DFT results

C$_{10}$H$_8$Br$_2$Cl$_2$CuN$_2$ (P2$_1$/c, No. 14) was studied in r²SCAN+rVV10 shifted to the HSE06 gap, where its long-wavelength limit of the optical refractive index n$_∞$ equals 1.78, its electronic part of the relative permittivity (ε$_{el}$) equals 3.18, its refractive index at a wavelength of 589 nm equals 1.82, its long-wavelength birefringence equals 0.171, its optical birefringence at 589 nm equals 0.180 and its ν$_d$ equals 27.
V$_3$FeN (Cmcm, No. 63) was studied in DFT-LDA, where its calculated energy band gap equals 0.00 eV.
Within HSE06 hybrid DFT, the Ba vacancy in BaCuScS$_3$ (Cmcm, No. 63) is found to have a charge-state transition level (-/0) referenced to the VBM of 0.03 eV, a charge-state transition level (-/0) under the CBM of 1.74 eV, a charge-state transition level (2-/-) referenced to the VBM of 0.13 eV and a charge-state transition level (2-/-) under the CBM of 1.64 eV.
Within r2SCAN meta-GGA, V$_{12}$PtGe$_3$ (Pmmm, No. 47) is found to have a per-atom electron population of the occupied Ge(4p) states of 3.3 and an occupied Ge 4p band centre relative to E$_F$ of -3.72 eV.